Formula; Space group; Method; Remark; Result
Sc₃Rh₂Ag; P4/mmm, tetragonal; PET-OMat-S (machine-learned potential); -; unit cell volume (6 atoms) 108.2 Å³
Ni3AuCu2In2; Amm2; MACE-MPA-0 (machine-learned potential); -; "unit-cell volume 233.3 Å³; number of formula units Z 2"
Ba₂CaRuSb₃; Pmmm, orthorhombic; r2SCAN meta-GGA; -; "volume of the unit cell 213.4 Å³; number of formula units Z 1; volume per atom 30.49 Å³"
MnCoPt; Cm, monoclinic; r2SCAN meta-GGA; -; "unit cell volume 170.2 Å³; number of atoms in the cell 12"
KGe₂N₃; Cmc2₁, orthorhombic; HSE06 hybrid DFT; -; "volume of the unit cell (Z = 4) 312.2 Å³; volume per atom 13.01 Å³"
Te₄Bi₃AsCl₄; Cm, monoclinic; PET-MAD-S 1.6+D3(BJ) (machine-learned potential); -; volume of the unit cell (24 atoms) 759.9 Å³
AuGaCl₄; I4/mcm, tetragonal; rev-vdW-DF2; -; "cell volume V 628.3 Å³; number of atoms in the cell 24"
MgNi₂Al; P4/mmm, tetragonal; r2SCAN meta-GGA; -; "unit cell volume 50.03 Å³; number of formula units Z 1"
Ru3Au5; Pmmn; r2SCAN meta-GGA; -; unit cell volume (80 atoms) 1282 Å³
BaSrZr₂O₆; Cmcm, orthorhombic; MACE-MPA-0 (machine-learned potential); -; "unit cell volume 596.9 Å³; number of formula units Z 4"
WTiSi₂; Imm2, orthorhombic; DFT (PBEsol); -; "unit cell volume 115.2 Å³; number of formula units Z 2"
AgNa₇O₄; R3̄m, rhombohedral; DFT (PBEsol); -; unit-cell volume (hexagonal axes, 36 atoms) 726.8 Å³
TiTa₂Ni₂C₃; I4/mmm, tetragonal; r2SCAN meta-GGA; -; "unit cell volume 176.2 Å³; number of formula units Z 2"
LiY4Zn2Al; R-3m; PET-OMAD-S (machine-learned potential); -; unit cell volume (hexagonal axes, Z = 3) 541.2 Å³
Sr₂CuFeO₃S; P4/nmm, tetragonal; r2SCAN meta-GGA; -; "unit cell volume (Z = 2) 236.6 Å³; volume per atom 14.79 Å³"
BaGa₂H₆; R3m, rhombohedral; r2SCAN+D3(BJ); -; unit cell volume (hexagonal axes, 27 atoms) 431.8 Å³
VRu₄Ga₃; R3̄m, rhombohedral; r2SCAN meta-GGA; -; "unit cell volume (hexagonal axes) 321.8 Å³; number of formula units Z 3"
PtGe₄Se₃Te₂; R3m, rhombohedral; DFT (PBEsol); -; "unit cell volume (hexagonal axes) 656.8 Å³; number of atoms in the cell 30; volume per atom 21.89 Å³"
Al3Co; Imm2; DFT (PBEsol); -; "unit cell volume 108.7 Å³; number of formula units Z 2; volume per atom 13.59 Å³"
Na₂Ca₂Ta₃O₁₀; I4/mmm, tetragonal; r2SCAN+rVV10; -; "unit cell volume 439.3 Å³; number of atoms in the cell 34"
Au₃Pd₂; Immm, orthorhombic; HSE06 hybrid DFT; -; "unit-cell volume 164.6 Å³; number of atoms in the cell 10"
Fe₁₀GaB₃; Fm3̄m, cubic; r2SCAN meta-GGA; -; unit cell volume (Z = 8) 1204 Å³
Mg₃Se₂S; P3̄m1, trigonal; r2SCAN meta-GGA; -; cell volume (6 atoms) 117.1 Å³
AsGa₂AlSb₄; P4̄m2, tetragonal; PET-OMAD-S (machine-learned potential); -; "unit-cell volume 239.1 Å³; number of formula units Z 1"
Fe₅MnPt₆; Immm, orthorhombic; r2SCAN meta-GGA; not the ground state; cell volume V (24 atoms) 338.9 Å³
MnCrTe₂I; Pnma, orthorhombic; r2SCAN+rVV10; -; volume of the conventional unit cell (20 atoms) 546.0 Å³
Ca₂ScNbO₆; Pmm2, orthorhombic; DFT (PBEsol); -; "volume of the unit cell 130.6 Å³; number of atoms in the cell 10"
PdAg8; I4/mmm; N12; -; "unit-cell volume 302.5 Å³; number of formula units Z 2"
Mn₂Ru₅Co; P3m1, trigonal; SevenNet-l3i5 (machine-learned potential); -; "volume of the unit cell 110.7 Å³; number of atoms in the cell 8"
Pb₂Hg₂SeTe₃; Cm, monoclinic; PET-OMAD-S (machine-learned potential); -; "cell volume 541.6 Å³; number of atoms in the cell 16"
BaCaCu₂Ag₂; P3̄m1, trigonal; PET-OMAD-S (machine-learned potential); -; "conventional cell volume 138.4 Å³; number of formula units Z 1"
RbEuO2; R-3m; r2SCAN meta-GGA; -; cell volume (hexagonal axes, Z = 3) 215.6 Å³